* Fe3Ni2Rh3 [Immm]: r2SCAN with spin–orbit coupling magneto-crystalline anisotropy energy density K_MCA 0.98 MJ/m³, MAE 0.12 meV per magnetic atom, anisotropy field 1.5 T, magnetic hardness parameter 0.67, upper limit of the energy product 548 kJ/m³, μ₀M_spin 1.66 T
* Sc2Fe2Si2C [C2/m, no. 12]: DFT-r2SCAN ρλ product along the least favorable axis 48.3 ×10⁻¹⁶ Ω m²
* CaAgCl3 [C2/m]: r2SCAN+rVV10 E_hull 35 meV/atom, E_coh per atom 3.78 eV/atom, theoretical density 3.27 g cm⁻³
* Sc3Cu3Bi4 [I-43d]: DFT-r2SCAN shear modulus of elasticity 38.7 GPa, E 99.4 GPa, Poisson's ratio σ 0.28, theoretical density 8.93 g cm⁻³, inverse volume compressibility 76.8 GPa, elastic anisotropy (universal index) 0.05
* In6GaP7 [R3m, no. 160]: r2SCAN50 computed Eg^dir 3.642 eV
* C6H4N4O3Zn [P21/c], N vacancy, site 4e at 0.36 0.02 0.89: DFT-HSE06 (remark: further charges may be stable) (+1/0) thermodynamic transition level above the valence band edge 3.39 eV, (+1/0) thermodynamic transition level below the conduction band edge 0.84 eV
* Hf3TiRh2 [P4mm, no. 99]: DFT-r2SCAN imaginary part of the interband dielectric function at 0.5 eV 90, imaginary part of the interband dielectric function at 0.75 eV 43, imaginary part of the interband dielectric function at 1 eV 29, imaginary part of the interband dielectric function at 1.25 eV 23, imaginary part of the interband dielectric function at 1.5 eV 26, imaginary part of the interband dielectric function at 2 eV 27
* CaZr4Rh5 [P4/mmm]: DFT-r2SCAN mean Ca Bader volume 13.9 Å^3, mean Zr Bader volume 13.3 Å^3, mean Rh Bader volume 23.3 Å^3
* SrV3O8 [C2/m, no. 12]: r2SCAN+U (remark: without LO-TO splitting) highest optical phonon frequency at Γ 964 cm^-1
* Ta4GeB3 [P63/mmc, no. 194]: DFT-r2SCAN Ta-5d N(EF) per eV per Ta atom 0.47, Ge-4s N(EF) per eV per Ge atom 0.010, Ge-4p N(EF) per eV per Ge atom 0.22, B-2p N(EF) per eV per B atom 0.091
* Nb4Co3PtSi8 [I-42m, no. 121]: PET-OMat-S (machine-learned potential) lowest q = 0 optical phonon frequency ν_opt (minus sign if imaginary) 91.98 cm^-1
* Ca2NbIr4Ge3 [P-4m2, no. 115]: DFT-r2SCAN (remark: metallic, and in good metals electrons carry most of the heat) B/G 2.84, longitudinal wave speed cL 4.53 km/s, speed of sound (transverse waves) 2.22 km/s, average elastic wave velocity vm 2.49 km/s, Debye temp. 281 K, minimum lattice thermal conductivity 0.72 W m-1 K-1
* Y2Rh5Sb2 [P4/mmm]: DFT-r2SCAN n(Sb 5p) per atom summed over filled states 3.3, centroid of the occupied Sb 5p PDOS (EF = 0) -4.37 eV
* La2NiCdO6 [R-3, no. 148], 50% unlike-species pairs, R-3 ordering: optB86b-vdW+U (remark: doubtful: it includes the strain energy of another functional's geometry) E_rel (reference: R-3 ordering, 57% unlike pairs) 66.77 meV/atom
* rhombohedral KYS2(0001) on a cubic BN(110) substrate: r2SCAN+rVV10 work of separation per unit area 0.28 J/m2, closest atomic contact across the interface 2.95 angstrom, interfacial dipole -1.93 eV
* YPd2F8 [C2/m]: DFT-r2SCAN n(Y 4d) per atom summed over filled states 0.9, centroid of the occupied Y 4d PDOS (EF = 0) -5.26 eV, n(Pd 4d) per atom summed over filled states 8.1, centroid of the occupied Pd 4d PDOS (EF = 0) -2.64 eV, n(F 2p) per atom summed over filled states 5.6, centroid of the occupied F 2p PDOS (EF = 0) -4.67 eV
* ZnRuTeO6 [P42nm, no. 102]: DFT-r2SCAN m*_DOS (electrons) 8.8 m0, effective conduction band density of states (300 K) 6.6e+20 cm⁻³, energy offset of the next same-spin conduction band 0.00 eV, valence-band hole effective mass 2.3 m0, mdh* 6.9 m0, Nv at 300 K 4.5e+20 cm⁻³
* Ag3Te2 [P-3m1, no. 164]: HISS mean atomic volume 24.9 Å3/atom
* Sr4GaAl [P4/mmm, no. 123]: DFT-r2SCAN elastic stiffness constant C11 43.0 GPa, elastic stiffness constant C12 10.7 GPa, elastic stiffness constant C13 12.1 GPa, elastic stiffness constant C33 31.2 GPa, elastic stiffness constant C44 14.5 GPa, elastic stiffness constant C66 19.3 GPa
* CsBiHgBr6 [P312, no. 149]: r2SCAN+rVV10 Bi quadrupolar coupling magnitude 10.2 MHz, highest-frequency Bi NQR line 1.70 MHz, Vzz at the Br nucleus -20.8 ×10²¹ V/m², asymmetry parameter of the electric field gradient at Br 0.52, Br quadrupolar coupling magnitude 155 MHz, highest-frequency Br NQR line 81.0 MHz
* Ag2AlF5, film with its surfaces parallel to the (010) planes, ≈14-Å-thick layer, indices in the ordered crystal's lattice basis: DFT-HSE06 computed Eg^dir 2.797 eV
* Sr2Pd2Ag [Immm, no. 71]: DFT-r2SCAN mean atomic volume 24.4 Å3/atom
* Ce2USe4 [I-42d, no. 122]: r2SCAN+rVV10 magnetic moment per atom 0.86 μB/atom
* MgAgIn [P-6m2, no. 187]: DFT-r2SCAN C_abs/V of a small sphere in water (400–700 nm) 7.6 μm²/μm³, C_abs/V of a small sphere in water (700–1350 nm) 3.6 μm²/μm³